Computed values

Q: What does r2SCAN+rVV10 give for C12H14N2NiO4 (C2/c)?
A: The elastic constant C44 is 20.5 GPa, the elastic constant C55 is 21.5 GPa, the elastic constant C66 is 7.6 GPa, the elastic constant C15 is 13.5 GPa, the elastic constant C25 is 13.7 GPa and the elastic constant C35 is 3.6 GPa.